Simulation summary

WNbC2 (Pmm2) by PBEsol => volume of the unit cell (4 atoms) 43.14 Å³
La2(SeO3)3 (Pnma) by r2SCAN => volume of the unit cell (Z = 4) 862.4 Å³
Y3Ni2In (Amm2) by PBE => volume of the unit cell (12 atoms) 273.6 Å³
Rb2PoCl6 (Fm-3m) by PET-MAD-S 1.6 (machine-learned potential) => volume of the unit cell 1111 Å³, number of formula units Z 4
Nb2O5 (C2/m) by PBEsol => volume of the unit cell (Z = 2) 245.5 Å³
Ag2GeS3 (Cmc21) by r²SCAN-L => volume of the unit cell 542.6 Å³, number of atoms in the cell 24
Fe2Ga5 (I4/mmm) by r2SCAN => volume of the unit cell 220.1 Å³, number of atoms in the cell 14, volume per atom 15.72 Å³
MgHg2Se2S (Cmc2_1) by r²SCAN+rVV10 => volume of the unit cell 640.8 Å³, number of atoms in the cell 24
CuNbO3 (C2/m) by r²SCAN+D3(BJ)-ATM => volume of the unit cell 537.8 Å³, number of formula units Z 8
Pb3Zn3SeTe5 (P3m1) by PET-MAD-S 1.6 (machine-learned potential) => volume of the unit cell 423.3 Å³, number of atoms in the cell 12
Na4AuBr3 (Cmmm) by GAM => volume of the unit cell 464.6 Å³, number of atoms in the cell 16
TbFe2B2 (I4/mmm) by HSE12 => volume of the unit cell 124.2 Å³, number of atoms in the cell 10
Mn4CoSiB2 (I4/mcm) by r2SCAN => volume of the unit cell (32 atoms) 329.9 Å³, volume per atom 10.31 Å³
IOCl5 (Cm) by r²SCAN+D4 => volume of the unit cell (Z = 2) 468.7 Å³
PbSrZr2O6 (Amm2) by PBE => volume of the unit cell 296.3 Å³, number of atoms in the cell 20
Ru2Ge3 (P-4c2) by AM05 => volume of the unit cell (Z = 4) 299.4 Å³, volume per atom 14.97 Å³
Hf3PdAl3 (Cmcm) by r2SCAN => volume of the unit cell (28 atoms) 510.2 Å³, volume per atom 18.22 Å³
Sr3Re2O7 (I4/mmm) by r²SCAN+rVV10 => volume of the unit cell 319.9 Å³, number of atoms in the cell 24
Sc4GaN5 (I4/m) by r²SCAN+rVV10 => volume of the unit cell 219.4 Å³, number of formula units Z 2
La9Ru4In5 (I4/mmm) by r2SCAN => volume of the unit cell (36 atoms) 991.8 Å³
WSO6 (P4/mmm) by PBE => volume of the unit cell 99.41 Å³, number of formula units Z 1
chalcopyrite ZnSiSb2 by PBEsol => volume of the unit cell (Z = 4) 432.9 Å³
B2 ErZn by PET-OMat-S (machine-learned potential) (remark: not the ground state) => volume of the unit cell (2 atoms) 44.20 Å³, volume per atom 22.10 Å³
K3PuSi2O7 (Cmcm) by r2SCAN => volume of the unit cell (52 atoms) 845.0 Å³
InWN3 (P2_1/m) by PBEsol => volume of the unit cell (Z = 2) 152.4 Å³
wurtzite InP (P63mc) by GFN1-xTB (tight binding) => volume of the unit cell 106.8 Å³, number of atoms in the cell 4
InGaSb2 (R-3m) by PBE => volume of the unit cell (hexagonal axes) 317.7 Å³, number of atoms in the cell 12
GaAlPAs (R3m) by PBEsol => volume of the unit cell (hexagonal axes) 258.2 Å³, number of formula units Z 3, volume per atom 21.52 Å³
Mg2V2O7 (C2/c) by r2SCAN => volume of the unit cell (44 atoms) 585.6 Å³
Ti3C2 MXene (P63/mmc) by r2SCAN => volume of the unit cell 123.0 Å³, number of atoms in the cell 10
TaRhNiMn (I-4m2) by r2SCAN (remark: not the ground state) => volume of the unit cell (Z = 2) 111.2 Å³
InGaPAs (Pmm2) by PET-OMat-S+D3(BJ) (machine-learned potential) => volume of the unit cell 96.73 Å³, number of atoms in the cell 4, volume per atom 24.18 Å³